hybrid DFT (HSE06) run on ZrNi3Si2 in P6/mmm (remark: doubtful) finished: volume of the unit cell = 77.44 Å³, number of formula units Z = 1
r2SCAN+D3(BJ) run on VW3Se7Te in P3m1 finished: conventional cell volume (12 atoms) = 252.6 Å³
DFT-PBEsol run on Ba2YNbO6 in Fm-3m finished: unit cell volume = 594.8 Å³, number of atoms in the cell = 40, volume per atom = 14.87 Å³
BEEF-vdW run on antifluorite rubidium oxide in Fm-3m finished: volume of the unit cell (Z = 4) = 337.1 Å³
DFT (r2SCAN) run on Cs4RbAgO2Se in P4/mmm finished: unit cell volume (9 atoms) = 331.4 Å³, volume per atom = 36.82 Å³
hybrid DFT (HSE06) run on Zn2GeTe4 in I-4 finished: unit cell volume (Z = 2) = 426.2 Å³
DFT (r2SCAN) run on Nb5V in C2/m finished: conventional cell volume = 207.2 Å³, number of atoms in the cell = 12
vdW-DF3-opt2 run on CsNaCd2 in R3m finished: conventional cell volume (hexagonal axes, 12 atoms) = 471.8 Å³, volume per atom = 39.32 Å³
PBEsol+U run on HfZr2TiO8 in P-4m2 finished: cell volume V (12 atoms) = 129.2 Å³
DFT (r2SCAN) run on Ca2ZnPtN in P4/mmm finished: unit cell volume (5 atoms) = 90.45 Å³
DFT (r2SCAN) run on ScGa2InN4 in Pmm2 finished: unit-cell volume = 105.5 Å³, number of formula units Z = 1, volume per atom = 13.18 Å³
r2SCAN+rVV10 run on Nb5S8 in C2/m finished: unit cell volume = 474.2 Å³, number of formula units Z = 2
DFT (r2SCAN) run on Cu3AuTe2 in I4132 finished: volume of the unit cell (Z = 8) = 931.5 Å³, volume per atom = 19.41 Å³
MACE-MPA-0 (machine-learned potential) run on WAu2 in P6/mmm finished: cell volume = 49.98 Å³, number of formula units Z = 1
DFT (r2SCAN) run on MoFe4Ir15 in P4/mmm finished: volume of the conventional unit cell = 278.6 Å³, number of formula units Z = 1
DFT (r2SCAN) run on Th2N2Te in I4/mmm finished: volume of the unit cell (10 atoms) = 222.1 Å³